r2SCAN+rVV10 run on α-B₂O₃ (P3₁21, no. 152) finished: density = 2.61 g/cm³, energy above competing phases = -1860 meV/atom, cohesive energy = 6.81 eV/atom [experiment: density 2.56 g/cm³ (B2O3-I (hexagonal)), cohesive energy 6.4718 eV per atom (hexagonal, 0 K)]
r2SCAN run on cubic IrGaGe (F-43m, no. 216) finished: density = 10.83 g/cm³, cohesive energy = 4.91 eV/atom, states at Fermi level = 0.55 per eV per atom
r2SCAN run on PbTeO3 (R3c) finished: density = 7.09 g/cm³, energy above competing phases = 92 meV/atom, cohesive energy = 3.85 eV/atom [experiment: PbTeO3 (tetragonal): density 7.54 g/cm³ (calculated from X-ray cell)]
r2SCAN run on tetragonal TiCuH (P4/nmm, no. 129) finished: density = 6.11 g/cm³, energy above competing phases = 41 meV/atom, cohesive energy = 3.93 eV/atom, states at Fermi level = 0.41 per eV per atom